Simulation summary

[r2SCAN with HSE06 band edges] Ta2Si/GaN(10-10) interface (remark: this method failed its lab check): φ_Bn = 0.73 eV, φ_Bp = 2.42 eV